Computed values

## NaNi₂NpO₆ in R3
r2SCAN+U results
E_above_hull: 116 meV atom⁻¹
mass density: 6.72 g/cm^3
E_form (SOC): -2.038 eV atom⁻¹

## Zn₂Mn(AsO₄)₂ in P1̄
r2SCAN+U results
electron effective mass at 12° from [011]: 0.35 m0
electron mass in a direction 9° away from the perpendicular to the b–c plane: 0.36 m0
electron effective mass at 6° from [011̄]: 0.39 m0

## Ag₂In₂STe₃ in C2
r2SCAN meta-GGA results
me*: 0.08 m0

## Fm3̄m SrTe(100)/P6₃/mmc MoSe₂(0001) heterojunction
r2SCAN+rVV10 with HSE06 band edges results
valence-band offset (SrTe minus MoSe₂): 0.554 eV
conduction-band offset (SrTe minus MoSe₂): 1.35 eV

## CsAgF6 in R-3m, at 1.5 GPa
r2SCAN meta-GGA results
lowest Γ-point phonon frequency excluding acoustic modes (imaginary reported as negative): -55.19 cm-1
average high-frequency dielectric constant: 2.813
n_avg (long-wavelength limit, mean over directions): 1.677

## Li₄CaBi₂ in R3̄m
r2SCAN meta-GGA results
hole effective mass in the ab plane: 0.26 m0
hole eff. mass (c direction): 1.2 m0

## AgAl₆ in R3̄m
r2SCAN meta-GGA results
optical dielectric constant (real part, 633 nm): -46
ε2 at 633 nm: 31

## Sr5Pd2Au in I4/mcm
r2SCAN meta-GGA results
occupation n_4d per Pd atom: 9.7
DOS-weighted average of E − EF over occupied Pd 4d states: -2.84 eV
occupation n_5d per Au atom: 9.9
DOS-weighted average of E − EF over occupied Au 5d states: -4.39 eV

## Lu₂ZrO₅ in Cmcm
r2SCAN+D3(BJ)-ATM results
atomic volume: 15 Å^3/atom

## Ti₃O in R3̄c
SevenNet-0 (machine-learned potential) results
lowest Γ-point phonon frequency excluding acoustic modes (imaginary reported as negative): -96.19 cm-1

## LaCu₃Al₅ in Cmcm
r2SCAN meta-GGA results
avg. Bader vol. (La): 23.9 Å³
avg. Bader vol. (Cu): 25.0 Å³
avg. Bader vol. (Al): 11.3 Å³

## In₂S₃ (indium(III) sulfide) in Imm2
r2SCAN + spin-orbit coupling results
intrinsic Seebeck coefficient at 900 K with DOS scattering: -679 uV/K

## Cu₂Cr₃TiS₈ in R3̄m
r2SCAN meta-GGA results
remark: metallic, and in good metals electrons carry most of the heat
bulk/shear modulus ratio: 2.43
longitudinal wave velocity: 6.07 km/s
S-wave velocity VS: 3.13 km/s
average sound velocity: 3.50 km/s
θ_Debye: 403 K
amorphous limit of the lattice thermal conductivity: 1.0 W m⁻¹ K⁻¹

## C₁₇H₂₂B₁₀ in P1̄, under 1 GPa
HSE06+D3(BJ) results
me*: 3.69 m0

## BaLaPd2P2 in P-3m1, at 1.5 GPa
r2SCAN meta-GGA results
lowest Γ-point phonon frequency excluding acoustic modes (imaginary reported as negative): 71.52 cm-1

## Li₄Si₃(BF₄)₄F₁₂ in I4̄3m
r2SCAN meta-GGA results
r2SCAN electronic dielectric constant: 1.66

## Mn2Co3NiAu2N in Fmm2
PBEsol+DMFT results
maximum long-time d-shell magnetic moment in the paramagnetic phase: 3.365 μ_B
instantaneous d-shell moment (maximum over sites): 3.571 μ_B

## PbV₂O₇ in Pa3̄
r2SCAN meta-GGA results
enthalpy of formation: -2.0 eV atom⁻¹

## Sr2GeO4 in Pna21, Ga on Ge's site
the study of a defect in HSE06 (with r2SCAN's lattice and size correction) results
EC − ED (HSE06): 4.05 eV
defect acceptor ionization energy EA − EV calculated with HSE06: 1.44 eV
ionisation energy of the defect's deepest level with respect to the nearer band edge (HSE06): 1.44 eV

## C5H3CuN5O2 in C2/c
r2SCAN+rVV10 shifted to the HSE06 gap results
direct optical absorption onset E_onset at 1 μm⁻¹: 2.96 eV
calculated E_onset − Eg: 0.00 eV
direct optical absorption onset E_onset at 10 μm⁻¹: 3.43 eV
absorption coefficient at 589 nm from direct transitions: 0.00 per μm
limiting efficiency of a 0.5-micrometre-thick solar cell based on the direct absorption spectrum: 3.6 %

## Pm3̄m YAg(110) on P6̄m2 InSe(0001)
r2SCAN+rVV10 with HSE06 band edges results
remark: this method failed a lab check: a barrier's change between two metals on one substrate
Schottky barrier to the conduction band: 0.84 eV
Schottky barrier to the valence band: 0.27 eV

## TlVCl₂F in P4/mmm
r2SCAN+U results
mean atoms-in-molecules (AIM) charge on Tl: 0.78 e
mean atoms-in-molecules (AIM) charge on V: 1.55 e
mean atoms-in-molecules (AIM) charge on Cl: -0.75 e
mean atoms-in-molecules (AIM) charge on F: -0.82 e

## Sr₆CaAl₄O₁₂Te in P4/mmm
DD-r2SCANH with spin-orbit coupling results
minimum direct energy gap less the fundamental gap with the dielectric-dependent hybrid DD-r²SCANH: 0.13 eV

## TiW₃B₄ in Pmm2
PET-OMAD-S (machine-learned potential) results
lowest Γ-point phonon frequency excluding acoustic modes (imaginary reported as negative): 119.5 cm-1